## GaAmTeO6 in P-31c
r2SCAN shifted to the HSE06 gap results
zero-frequency electronic refractive index: 1.88
ε∞: 3.54
589 nm refractive index: 1.92
Δn (long-wavelength limit): 0.009
Δn at 589 nm: 0.019
V-number: 27

## Ca₅TeSe₄ in No. 87, temp. 600 K
r2SCAN+rVV10 results
cubic force at classical thermal amplitudes (% of harmonic): 26
% of heat-carrying phonon scattering from 4ph processes: 15
coherences' conductivity κC as a percentage of total lattice thermal conductivity: 7

## HfSnO₄ in No. 47
Boltzmann equation in the hybrid HSE06 results
fractional contribution of the wave-like channel to κph at room temperature (BTE, HSE06 force constants): 1.25 %
max-to-min anisotropy ratio of the phonon thermal conductivity at room temperature from HSE06 BTE calculations: 1.82
smallest principal value of the HSE06 BTE lattice thermal conductivity tensor at room temperature: 21.49 W/(m·K)
average phonon linewidth-to-frequency ratio at room temperature from the Boltzmann transport equation with HSE06: 1.06 %
orientationally averaged κph at room temperature from the BTE with HSE06 force constants: 28.33 W/(m·K)
average lattice thermal conductivity at room temperature for a grain size of 20 nm (HSE06): 8.9 W/(m·K)

## phi-AgIn₂ in No. 140
HSE06 results
remark: without LO-TO splitting
top zone-centre optical mode: 175 cm^-1

## SrCaLaSbO₆ in No. 7, temp. 600 K
r2SCAN results
Λ_median of heat-carrying phonons: 23 nm
median speed of heat-carrying phonons: 3.2 km/s
median lifetime of heat-carrying phonons: 5.2 ps

## CoAl₂S₄ in No. 141, Al-site Hg, 1 in every 8 substituted
PBEsol+DMFT results
remark: not the ground state
largest screened d-shell local moment in the paramagnetic phase: 2.817 μ_B
largest instantaneous d-electron local moment: 2.873 μ_B

## NaSnGaF₆ in No. 149, neutral F vacancy, simulation box of 27 atoms
r2SCAN+rVV10 results
total spin magnetic moment of the cell: 1 μ_B
maximum site-projected spin moment: 0.172 μ_B

## TiNbAuGa in No. 47
r2SCAN results
titanium electric field gradient (Vzz): 3.99 ×10²¹ V/m²
(Vxx − Vyy)/Vzz at the Ti site: 0.54
absolute value of the nuclear quadrupole coupling constant of titanium: 23.8 MHz
position of the highest-frequency peak in the titanium NQR spectrum: 4.95 MHz
niobium electric field gradient (Vzz): 4.74 ×10²¹ V/m²
(Vxx − Vyy)/Vzz at the Nb site: 0.51

## ZnTa₂(P₂O₇)₃ in No. 14
r2SCAN results
band gap Eg neglecting spin-orbit coupling (r2SCAN): 3.87 eV

## BiCrAsO₆ in No. 5
r2SCAN+U and HSE06 results
ε∞: 5.52
ionic dielectric constant: 27.8
real part of the refractive index: 2.35
birefringence magnitude: 0.188
reflectivity below the band gap: 0.162
high-frequency polarizability α∞: 15.3 Å³ per formula unit

## ScNi₄Si₃ in No. 8
r2SCAN results
net magnetic moment μ: 0.00 μB per atom

## HfIrPt in No. 63
r2SCAN results
interband part of Im ε(ω) at a photon energy of 0.5 eV: 52
interband part of Im ε(ω) at a photon energy of 0.75 eV: 29
interband part of Im ε(ω) at a photon energy of 1 eV: 21
interband part of Im ε(ω) at a photon energy of 1.25 eV: 25
interband part of Im ε(ω) at a photon energy of 1.5 eV: 28
interband part of Im ε(ω) at a photon energy of 2 eV: 26

## Sr₂ScRhO₆ in No. 225
r2SCAN results
mean local plus induced spin moment per Rh atom: 1.99 μ_B

## CuBS2 in Pmc21, (120) surface
r2SCAN results
surface energy: 0.32 J/m²

## Ga₃Al in No. 44
r2SCAN results
g(EF): 0.38 per eV per atom

## K₃Tl₂InI₆ in No. 8
PBEsol results
static k value: 10.4

## Ni₃Ge₂ in No. 166, (0001) face, film thickness 6.1 Å
vdW-DF-cx results
density of electronic states g(E) within roughly 0.2 eV on either side of the Fermi level: 0.677 states/eV per atom

## Ba₂Pd₆AgSi in No. 12
r2SCAN results
C46: -6.7 GPa

## Sr₃CaNb₂O₉ in No. 14
r2SCAN results
V/N: 13.8 Å³/atom

## tetragonal PbO, uniaxial [001] strain of +3%
rev-vdW-DF2 results
remark: doubtful: the pseudopotential, basis or grid may have caused an error
strain energy Es: 0.399 meV per atom
σ_uniaxial (tensile > 0): 0.434 GPa

## NaLiWF₆ in No. 15
r2SCAN+U results
net magnetic moment μ: 0.22 μB per atom

## Pt₂NiSn in No. 123
r2SCAN results
shear modulus of elasticity: 79.1 GPa
E-modulus: 210 GPa
Poisson's ratio: 0.33
ρ_calc: 15.5 g/cc
incompressibility K: 206 GPa
AU: 0.15

## LaMg₈Al₄ in No. 139
r2SCAN results
interband part of Im ε(ω) at a photon energy of 3 eV: 9.6
interband part of Im ε(ω) at a photon energy of 5 eV: 2.6

## amorphous indium zinc tin oxide (Zn/(In+Zn+Sn) = 0.33, Sn/(In+Zn+Sn) = 0.25)
r2SCAN+rVV10 results
remark: a learned potential made the glass
harmonic cV at 100 K: 0.179 J g⁻¹ K⁻¹
harmonic cV at 150 K: 0.259 J g⁻¹ K⁻¹
harmonic cV at 200 K: 0.319 J g⁻¹ K⁻¹
harmonic cV at 250 K: 0.363 J g⁻¹ K⁻¹
harmonic cV at room temperature: 0.394 J g⁻¹ K⁻¹
harmonic cV at 400 K: 0.433 J g⁻¹ K⁻¹